Simulation summary

- SrRh2Si [Pmmn]: DFT (r2SCAN) energy above hull 94 meV/atom, cohesive energy 5.02 eV/atom, states at Fermi level 0.41 per eV per atom, unenhanced Sommerfeld coefficient 3.84 mJ/(mol K²), density 6.82 g/cm³
- Al₄Co₈ScZr₃ [Pm3̄m, No. 221]: PBEsol+DMFT electronic heat capacity coefficient γ 54.80 mJ/(mol K²)
- PbLiI₃ [Cmc2₁, No. 36]: r²SCAN+rVV10, harmonic, at constant volume harmonic heat capacity at 298 K by r2SCAN 120.5 J/(mol K)
- Pd₄MnCa₂Ge₃ [P4̄m2, No. 115]: DFT (r2SCAN) energy above hull 50 meV/atom, cohesive energy 4.23 eV/atom, states at Fermi level 0.48 per eV per atom, unenhanced Sommerfeld coefficient 11.4 mJ/(mol K²), density 6.90 g/cm³
- SrTiF₆·2H₂O [P2₁/c, No. 14]: DFT (r2SCAN) vibrational entropy (50 K) 31 J/(mol K), vibrational entropy (100 K) 91 J/(mol K), vibrational entropy (200 K) 203 J/(mol K), vibrational entropy (298 K) 291 J/(mol K), vibrational entropy (600 K) 477 J/(mol K), vibrational entropy (1000 K) 630 J/(mol K)
- Ta₂Ti₄Ge₃C₃ [C2/c, No. 15]: DFT (r2SCAN) energy above hull 0.0 meV/atom, cohesive energy 6.55 eV/atom, states at Fermi level 0.38 per eV per atom, unenhanced Sommerfeld coefficient 10.8 mJ/(mol K²), density 8.27 g/cm³, formation energy with spin-orbit coupling -0.791 eV/atom
- half-Heusler SnCoTa: DFT (r2SCAN) isochoric heat capacity (50 K) 16.8 J/(mol K), isochoric heat capacity (100 K) 43.5 J/(mol K), isochoric heat capacity (200 K) 63.9 J/(mol K), isochoric heat capacity (298 K) 69.6 J/(mol K), isochoric heat capacity (600 K) 73.5 J/(mol K), isochoric heat capacity (1000 K) 74.4 J/(mol K)
- TaCuRb₂Se₄ [Fddd, No. 70]: r²SCAN+rVV10 isochoric heat capacity (50 K) 99.2 J/(mol K), isochoric heat capacity (100 K) 151.2 J/(mol K), isochoric heat capacity (200 K) 183.2 J/(mol K), isochoric heat capacity (298 K) 191.2 J/(mol K), isochoric heat capacity (600 K) 197.6 J/(mol K), isochoric heat capacity (1000 K) 198.4 J/(mol K)
- Al₂Ni₄Sr₃ [C2/m, No. 12]: DFT (r2SCAN) energy above hull 112 meV/atom, cohesive energy 3.70 eV/atom, states at Fermi level 0.58 per eV per atom, unenhanced Sommerfeld coefficient 12.33 mJ/(mol K²), density 4.75 g/cm³
- RuNi₃Y₄Si₄ [P4̄m2, No. 115]: DFT (r2SCAN) energy above hull 33 meV/atom, cohesive energy 5.43 eV/atom, states at Fermi level 0.66 per eV per atom, unenhanced Sommerfeld coefficient 18.7 mJ/(mol K²), density 5.75 g/cm³
- NaCu₂Se₂O₁₀H₂ [C2/m, No. 12]: DFT (r2SCAN) vibrational entropy (50 K) 31 J/(mol K), vibrational entropy (100 K) 97 J/(mol K), vibrational entropy (200 K) 224 J/(mol K), vibrational entropy (298 K) 328 J/(mol K), vibrational entropy (600 K) 559 J/(mol K), vibrational entropy (1000 K) 753 J/(mol K)
- In₆Ag₅ [C2/m, No. 12]: DFT (r2SCAN) energy above hull 71 meV/atom, cohesive energy 2.60 eV/atom, states at Fermi level 0.34 per eV per atom, unenhanced Sommerfeld coefficient 8.8 mJ/(mol K²), density 8.55 g/cm³